BaAgAsS3 [C2/m] by r2SCAN+rVV10 → As 4p PDOS per atom integrated over occupied states 2.9, S 3p PDOS per atom integrated over occupied states 4.9, occupied S 3p band centre relative to the VBM -2.67 eV
BaSrCeBiO6 [P-1] by r2SCAN → Ba 5p PDOS per atom integrated over occupied states 5.9, occupied Ba 5p band centre relative to the VBM -11.96 eV, Ce 5d PDOS per atom integrated over occupied states 1.5, occupied Ce 5d band centre relative to the VBM -3.69 eV, Ce 4f PDOS per atom integrated over occupied states 1.0, occupied Ce 4f band centre relative to the VBM -2.23 eV
LaNiPO [P4/nmm] by r2SCAN → P 3p PDOS per atom integrated over occupied states 3.8, mean energy of the filled phosphorus 3p states measured from the Fermi level -4.04 eV, O 2p PDOS per atom integrated over occupied states 4.6, mean energy of the filled oxygen 2p states measured from the Fermi level -3.93 eV
CaMg14VO16 [P4/mmm] by r2SCAN+U → V 3d PDOS per atom integrated over occupied states 3.6, occupied V 3d band centre relative to the VBM -1.04 eV, O 2p PDOS per atom integrated over occupied states 5.5, occupied O 2p band centre relative to the VBM -4.80 eV